Simulation summary

* C12H26Br2CaN6O8 [P-1]: r2SCAN+rVV10 nearest neighbours (Ca–O) 2.29 Å, nearest neighbours (H–Br) 2.33 Å
* CsSbF₄ [Pbam, #55]: DFT (r2SCAN) nearest neighbours (Sb–F) 1.94 Å, nearest neighbours (Cs–F) 3.03 Å
* Na₂YIO₆ [P2₁/c, #14]: DFT (r2SCAN) nearest neighbours (I–O) 1.87 Å, nearest neighbours (Y–O) 2.22 Å, nearest neighbours (Na–O) 2.37 Å
* LaCu₂Al [P6₃/mmc, #194]: DFT (r2SCAN) nearest neighbours (Cu–Al) 2.50 Å, nearest neighbours (La–Cu) 2.98 Å
* BaMg2AgGa [I4mm]: DFT (r2SCAN) nearest neighbours (Ag–Ga) 2.68 Å, nearest neighbours (Mg–Ga) 2.79 Å, nearest neighbours (Ba–Ga) 3.62 Å
* Mn₁₂O₅F₁₉ [P1, #1]: r2SCAN+U nearest neighbours (Mn–O) 1.84 Å, nearest neighbours (Mn–F) 1.99 Å
* Mg₄NiPtIn₂ [P6̄m2, #187]: DFT (r2SCAN) nearest neighbours (Ni–In) 2.64 Å, nearest neighbours (Pt–In) 2.64 Å, nearest neighbours (Mg–Ni) 2.74 Å, nearest neighbours (Mg–Pt) 2.77 Å
* Ag₂HgSiSe₄ [I4̄2m, #121]: r2SCAN+rVV10 nearest neighbours (Si–Se) 2.29 Å, nearest neighbours (Ag–Se) 2.62 Å, nearest neighbours (Hg–Se) 2.70 Å
* IrSbSe [P2₁/c, #14]: DFT (r2SCAN) nearest neighbours (Ir–Se) 2.53 Å, nearest neighbours (Ir–Sb) 2.59 Å
* MgAu₂ZnAl [P3m1, #156]: DFT (r2SCAN) nearest neighbours (Au–Al) 2.51 Å, nearest neighbours (Au–Zn) 2.53 Å, nearest neighbours (Mg–Au) 2.70 Å
* La₂PdAu₃Ge₄ [P4̄m2, #115]: DFT (r2SCAN) nearest neighbours (Au–Ge) 2.53 Å, nearest neighbours (Pd–Ge) 2.59 Å, nearest neighbours (La–Ge) 3.37 Å
* Cs₂Sn₂Se₅ [C2/c, #15]: r2SCAN+rVV10 nearest neighbours (Sn–Se) 2.56 Å, nearest neighbours (Cs–Se) 3.50 Å
* C₈H₁₄O₄ [P2₁/c, #14]: r2SCAN+rVV10 nearest neighbours (C–H) 1.09 Å, nearest neighbours (C–O) 1.21 Å
* Cs4RbK3Cl8 [R-3m]: r2SCAN+rVV10 nearest neighbours (K–Cl) 3.18 Å, nearest neighbours (Rb–Cl) 3.24 Å, nearest neighbours (Cs–Cl) 3.39 Å
* Nb₆Mo₅Fe [Immm, #71]: DFT (r2SCAN) nearest neighbours (Nb–Mo) 2.74 Å, nearest neighbours (Nb–Fe) 2.76 Å
* La7Pd17P12 [C2/m]: DFT (r2SCAN) nearest neighbours (Pd–P) 2.34 Å, nearest neighbours (La–P) 3.03 Å
* Ti4GeN2S [P-6m2]: DFT (r2SCAN) nearest neighbours (Ti–N) 2.10 Å, nearest neighbours (Ti–S) 2.48 Å, nearest neighbours (Ti–Ge) 2.71 Å
* Rh₂AuSn [Fm3̄m, #225]: DFT (r2SCAN) nearest neighbours (Rh–Au) 2.75 Å, nearest neighbours (Rh–Sn) 2.75 Å
* Ti₂MnNi₂Al₅ [P4/mbm, #127]: DFT (r2SCAN) nearest neighbours (Ni–Al) 2.39 Å, nearest neighbours (Ti–Ni) 2.49 Å, nearest neighbours (Mn–Al) 2.69 Å
* PtTe₂Se₂ [C2/m, #12]: r2SCAN+rVV10 nearest neighbours (Te–Se) 2.51 Å, nearest neighbours (Pt–Se) 2.52 Å
* Pd12ZnSb3 [P4/mmm]: DFT (r2SCAN) nearest neighbours (Pd–Sb) 2.73 Å, nearest neighbours (Pd–Pd) 2.75 Å, nearest neighbours (Pd–Zn) 2.75 Å
* rhombohedral AgTaO₃ [R3c, #161]: DFT (r2SCAN) nearest neighbours (Ta–O) 1.97 Å, nearest neighbours (Ag–O) 2.44 Å
* K₂LiNbS₄ [P1̄, #2]: r2SCAN+rVV10 nearest neighbours (Nb–S) 2.26 Å, nearest neighbours (Li–S) 2.36 Å, nearest neighbours (K–S) 3.14 Å
* Ti₂VSb [Ama2, #40]: DFT (r2SCAN) nearest neighbours (Ti–Ti) 2.55 Å, nearest neighbours (Ti–V) 2.55 Å, nearest neighbours (V–Sb) 2.86 Å